Computed values

We ran r²SCAN+SOC on Mg₂Pb₃S₄Se (space group R3m) and found that its volume of the unit cell (hexagonal axes, Z = 3) is 900.6 Å³.
When MgTa (space group P4/mmm) is calculated with r²SCAN, the volume of the unit cell is 37.64 Å³ and the number of atoms in the cell is 2.
We ran MACE-MPA-0 (machine-learned potential) on GeC₃O₈ (space group C2) and found that its volume of the unit cell (Z = 2) is 225.9 Å³ and its volume per atom is 9.413 Å³.
When FeNi14Ge (space group Amm2) is calculated with r²SCAN, the volume of the unit cell is 344.6 Å³ and the number of atoms in the cell is 32.
When Pu2IBr3 (space group C2/m) is calculated with r²SCAN+rVV10, the volume of the unit cell (24 atoms) is 793.0 Å³.
We ran HSE on Ta₃W (space group Immm) and found that its volume of the unit cell is 139.7 Å³ and its number of atoms in the cell is 8.
When Cu3Au-type ScPt₃ is calculated with RPBE, the volume of the unit cell is 65.56 Å³ and the number of atoms in the cell is 4.
When InMnP (space group P4/nmm) is calculated with MACE-MPA-0 (machine-learned potential), the volume of the unit cell is 97.54 Å³ and the number of formula units Z is 2.
When MnCo₂Pd (space group P4mm) is calculated with GGA-PBEsol, the volume of the unit cell is 49.04 Å³ and the number of formula units Z is 1.
When CuPbSiP3 (space group Cm) is calculated with r²SCAN, the volume of the unit cell (Z = 4) is 500.0 Å³ and the volume per atom is 20.83 Å³.
When Ru (space group R3̄m) is calculated with PET-OMat-S (machine-learned potential), the volume of the unit cell (hexagonal axes, 9 atoms) is 124.2 Å³ and the volume per atom is 13.80 Å³.
When RbTaF₆ (space group P4₂/mcm) is calculated with r²SCAN, the volume of the unit cell (16 atoms) is 295.4 Å³.